Q: What does HSE give for wurtz-kesterite Ag2ZnSiS4 (at 1.5 GPa)?
A: The longest distance from Zn to its first shell of neighbours is 2.357 Å and the change in volume is -2.265 %.